Task: estimate the r2SCAN with spin-orbit coupling, self-consistent result for monoclinic CrPoI (C2/m).
Answer: magnetic anisotropy constant K (r²SCAN, self-consistent) 6.49 MJ/m³ and E_MCA per magnetic atom (self-consistent r2SCAN+SOC) 3.750 meV

Q: What does r2SCAN with spin-orbit coupling, self-consistent give for hexagonal RbCr2OsO6 (P6_322)?
A: The magnetic anisotropy constant K (r²SCAN, self-consistent) is 14.05 MJ/m³ and the E_MCA per magnetic atom (self-consistent r2SCAN+SOC) is 4.559 meV.